Simulation summary

Ag24Sb7AsS32 (Cm) by r²SCANh -> heat of formation -0.2 eV atom⁻¹
BaAsH (P21/m) by r²SCAN+rVV10 -> heat of formation -0.9 eV atom⁻¹
rhombohedral Ga2PAs (No. 166) by PBEsol -> heat of formation -0.2 eV atom⁻¹
TiNb (Pm-3m) by BLYP (remark: doubtful: it includes the strain energy of another functional's geometry) -> heat of formation 0.1 eV atom⁻¹
schafarzikite-type CoAs2O4 by r²SCAN+U -> heat of formation -1.4 eV atom⁻¹
monoclinic C15H18N2O3 (No. 4) by r²SCAN+rVV10 -> heat of formation -0.3 eV atom⁻¹
o-MAX AlMo2TiC2 by HSE06 -> heat of formation -0.5 eV atom⁻¹
tetragonal Ag2TiHf (No. 99) by MACE-MPA-0 (machine-learned potential) -> heat of formation -0.1 eV atom⁻¹
monoclinic Mn3O5F (No. 12) by r²SCAN+U -> heat of formation -2.0 eV atom⁻¹
monoclinic MoPb2RbF8 (No. 10) by r²SCAN+U -> heat of formation -2.7 eV atom⁻¹
orthorhombic Sc5Si4 (No. 62) by r2SCAN -> heat of formation -0.8 eV atom⁻¹
tetragonal TaZr5Si4 (No. 83) by SCAN (remark: doubtful: it includes the strain energy of another functional's geometry) -> heat of formation -0.9 eV atom⁻¹
rhombohedral Ga15InLa16O48 (No. 148) by HSE06 -> heat of formation -2.8 eV atom⁻¹
hexagonal Ce2At3Br3 (No. 174) by r²SCAN+rVV10 -> heat of formation -1.8 eV atom⁻¹
monoclinic Be2Mg4Sr3N6 (No. 12) by r2SCAN -> heat of formation -0.8 eV atom⁻¹
tetragonal Al3CuPtRu (No. 139) by HSE06 -> heat of formation -0.8 eV atom⁻¹